Simulation summary

[r²SCAN+rVV10 with HSE06 band edges] cubic Cd3HgS4 (space group P-43m), N substituting for S (N(S)), Δμ at the growth limit of lowest defect ΔH_f (remark: further charges may be stable): formation energy with Fermi level in mid gap = 4.04 eV
[r²SCAN+rVV10 with HSE06 band edges] rhombohedral InScSe2 (space group R3m), interstitial In (In(i)), Δμ at the growth limit of lowest defect ΔH_f: formation energy with Fermi level in mid gap = 0.18 eV
[r²SCAN+rVV10 with HSE06 band edges] triclinic C19H13BrO3S (space group P-1), vacancy on the H sublattice (V(H)), 2i site, fractional coordinates 0.44, 0.95, 0.29, in equilibrium with the competing phases the host would decompose into (remark: further charges may be stable): formation energy with Fermi level in mid gap = 1.14 eV
[r²SCAN with HSE06 band edges] tetragonal NbLaNaKO5 (space group P4/nmm), Na on the K site (Na(K)), Δμ at the growth limit of lowest defect ΔH_f (remark: further charges may be stable): formation energy with Fermi level in mid gap = 0.39 eV